When CdGeO$_{3}$ perovskite is calculated with Boltzmann equation in r2SCAN, the directionally averaged lattice thermal conductivity κ$_{L}$ at 300 K from the r2SCAN phonon BTE is 7.01 W/m-K.